Simulation summary

Co4SnZr3 [I4/mmm] was studied in r2SCAN, where its cell volume (16 atoms) equals 257.4 Å³ and its volume per atom equals 16.09 Å³. Within r2SCAN+rVV10, Al3GaN3Sb [P3m1] is found to have a volume of the conventional unit cell (8 atoms) of 115.6 Å³. Within rVV10, S2Se6Te2Ti5 [P3m1] is found to have a unit cell volume of 346.3 Å³ and a number of formula units Z of 1. Within SevenNet-0 (machine-learned potential), CaGeP2 [I-42d] is found to have a unit cell volume of 372.0 Å³, a number of atoms in the cell of 16 and a volume per atom of 23.25 Å³. Pt4Ga3Ge4 [P63mc] was studied in LDA, where its unit cell volume equals 374.9 Å³, its number of atoms in the cell equals 22 and its volume per atom equals 17.04 Å³. Ni5Ag3 [Fmmm] was studied in r2SCAN, where its volume of the unit cell equals 418.7 Å³, its number of atoms in the cell equals 32 and its volume per atom equals 13.08 Å³. aluminium monoselenide [I4/mmm] was studied in r2SCAN, where its unit-cell volume equals 160.6 Å³ and its number of formula units Z equals 4. Hg2S3TeZn2 [P3m1] was studied in Stillinger-Weber (force field), where its unit cell volume equals 193.5 Å³ and its number of formula units Z equals 1. Within r2SCAN+D3(BJ)+SOC, tantalum disilicide [Fddd] is found to have a unit cell volume (Z = 8) of 342.9 Å³. Within r2SCAN, In2N6Nb5 [P-6m2] is found to have a cell volume V (Z = 1) of 166.8 Å³ and a volume per atom of 12.83 Å³. Ba2MoO8W [I-4] was studied in PBE, where its unit cell volume equals 413.4 Å³, its number of formula units Z equals 2 and its volume per atom equals 17.23 Å³. Ga5AlAs4Sb2 [Pmm2] was studied in HSE06, where its volume of the conventional unit cell equals 298.1 Å³ and its number of formula units Z equals 1. Within r2SCAN, Au7Ca2Sn [P-4m2] is found to have a volume of the unit cell (10 atoms) of 218.0 Å³. Within SCAN+rVV10, PbZnCd2SSe3 [Pm] is found to have a unit cell volume (Z = 1) of 217.1 Å³. CaNi2Zn3 [P6/mmm] was studied in r2SCAN, where its unit-cell volume equals 277.2 Å³, its number of formula units Z equals 3 and its volume per atom equals 15.40 Å³. PbReO3 [Imma] was studied in r2SCAN, where its cell volume (20 atoms) equals 254.8 Å³.